First-principles data

Task: estimate the MS0 result for Zr3TiSb2As2 (space group P-6m2, No. 187) (P3m1 ordering, 15% unlike pairs) (remark: doubtful: it includes the strain energy of another functional's geometry).
Answer: energy difference ΔE with respect to the P3m1 arrangement having 20% dissimilar-atom pairs 0.699 meV per atom